DFT results

compound, symmetry, system, functional, result
BeTmCsSe₃, P2₁/m, -, r2SCAN+rVV10 shifted to the HSE06 gap, refractive index at 589 nm (at 28° from c) 2.24; refractive index at 589 nm (at 51° from a) 2.35; refractive index at 589 nm (along b) 2.38
CuCsS₆, P1̄, -, r2SCAN+rVV10, electron mass (at 10° from [01−1]) 0.62 m_e; electron mass (at 10° from [1−1−1]) 1.4 m_e; electron mass (at 22° from a) 2.2 m_e
FeCs₃Br₅, I4/mcm, "substitutional bismuth impurity at the iron site, site fraction 1/4", TASK, net spin moment of the cell 13 μB; largest spin moment on one atom 3.529 μB
V₂MgO₄, I4₁/amd, 5 GPa, N12, magnetic moment 0.00 μB/atom
PdScGe, P6̄2m, -, r²SCAN, field gradient Vzz (Sc) 0.51 ×10²¹ V/m²; field gradient's asymmetry (Sc) 1; quadrupole coupling size (Sc) 2.70 MHz; highest NQR line (Sc) 0.516 MHz
ZnPd₁₄Mn, Amm2, -, r²SCAN, states at the Fermi level 1.06 per eV per atom
beta-platinum dioxide, Pnnm, -, r²SCAN, nearest neighbours (Pt–O) 2.00 Å
Ni₂CaSi₂, I4/mmm, -, r²SCAN, plasma energy 5.5 eV; root mean square Fermi speed 0.57 ×10⁶ m/s; coupling weighted logarithmic mean phonon energy 21 meV; coupling weighted root mean square phonon energy 26 meV; lambda times mean square phonon energy 230 meV²; phonon energy below which half of lambda lies 19 meV
Al₈InSr₅, R3̄m, -, r²SCAN, shear modulus 32.1 GPa; Young's modulus 77.8 GPa; Poisson ratio 0.21; density 3.54 g/cm³; hydrostatic bulk modulus 45.1 GPa; universal anisotropy index 0.24
V₂MnRaK₂O₈, P3̄m1, -, r2SCAN+U, electron mass (in the ab plane) 3.1 m_e; electron mass (along c) 5.4 m_e
double perovskite BiNdSr₂O₆, -, -, HSE06, lattice thermal conductivity in its best direction at 300 K by the Boltzmann equation in HSE06 2.55 W/(m K)
C₂₈H₃₆N₂, P1̄, -, r2SCAN+rVV10, volume 8.6 Å³/atom
In₂BaO₄, Pnma, -, r²SCAN, rms displacement along one axis at 298 K (Ba) 0.075 Å; rms displacement along one axis at 298 K (In) 0.066 Å; rms displacement along one axis at 298 K (O) 0.079 Å
FeMo2S4, C2/c, "(20-1) surface, ending in half a plane of S over half a plane of S, Fe, Fe, Mo, Mo, 2 S, half a plane of S, 2 S, 2 S, Mo, Mo, Fe, Fe, Mo, Mo, 2 S, 2 S and 2 S, from the bulk band edges", r²SCAN, surface ionization energy 4.80 eV
Au₅Cu₅Ca₂, Pmmm, -, r²SCAN, colour CIELAB (L*) 83; colour CIELAB (a*) 2; colour CIELAB (b*) 8; colour CIELAB (C*) 8
BaAu2Al2, I4/mmm, at 0.5 GPa, r²SCAN, density of states within about 0.2 eV of the Fermi level 0.592 states/eV per atom; enthalpy relative to the P4/nmm structure 65.93 meV/atom
AgLiKCl₃, P2₁/m, -, r2SCAN+rVV10, hole mass (along b) 2.0 m_e
CmSi₂, I4₁/amd, -, r²SCAN, nearest neighbours (Si–Si) 2.35 Å; nearest neighbours (Cm–Si) 3.10 Å
Sn₄SbSe₇, Cm, -, r2SCAN+rVV10, states at the Fermi level 0.29 per eV per atom
SnMg₂Rb₃Br₉, P3̄m1, -, r2SCAN+rVV10, formation energy -1.63 eV/atom
Au₂CaSi, R3̄m, -, r²SCAN, "resistivity times mean free path, ρλ (in the basal plane) 8.394 10⁻¹⁶ Ω m²; resistivity times mean free path, ρλ (along c) 55.68 10⁻¹⁶ Ω m²"
HfAu6Zn, C2/m, -, r²SCAN, quadrupole coupling size (Zn) 7.94 MHz; highest NQR line (Zn) 2.28 MHz
AlCu₂Mo, P4/mmm, -, HSE06, lowest optical phonon at the zone centre (negative if imaginary) 156.0 cm⁻¹
pyroxene NiCaGe₂O₆, -, -, r2SCAN+U shifted to the HSE06 gap, onset of direct absorption at 1 per μm 4.95 eV; calculated onset above band gap 0.59 eV; onset of direct absorption at 10 per μm 5.56 eV; direct absorption at 589 nm 0.00 per μm; efficiency of an ideal solar cell 0.5 μm thick by direct absorption 0.0 %